First-principles data

Compound & Space group & Case & Functional & Remark & Result \\
\hline
Ge-I & - & Ga-Sb pair (Ga_Ge–Sb_Ge) & HSE06 & - & binding energy (Fermi energy at the valence band edge, positive means attraction) 0.43 eV; binding energy (Fermi energy at mid-gap, positive means attraction) 0.43 eV; binding energy (Fermi energy at the conduction band edge, positive means attraction) 0.43 eV; binding energy (neutral defects, positive means attraction) 1.18 eV \\
β-Ga2O3 & C2/m & C on O's site next to Cl on O's site & HSE06 & C_O–Cl_O(+5) may not be converged; the host may rearrange around C_O–Cl_O(+5) & binding energy (C_O (q = +4) + Cl_O (q = +1) -> (C_O-Cl_O) (q = +5), positive means attraction) -1.06 eV \\
cubic Y2O3 & Ia-3 & Ge on Y's site next to a vacancy of Y & r2SCAN & - & binding energy (Ge_Y (q = +1) + V_Y (q = -3) -> (Ge_Y-V_Y) (q = -2), positive means attraction) 1.26 eV \\
monoclinic ZrO2 & P21/c & Sc on Zr's site next to Si on Zr's site & HSE06 & the host may rearrange around Sc_Zr–Si_Zr(+1) & binding energy (Sc_Zr (q = 0) + Si_Zr (q = +1) -> (Sc_Zr-Si_Zr) (q = +1), positive means attraction) 0.30 eV \\